Crystal & Space group & Method & Holes' distance to the next band at their edge [eV] \\
\hline
trigonal Bi$_2$Mg$_2$Te$_5$ & P$\bar{3}$m1 & DFT-r2SCAN & 0.84 \\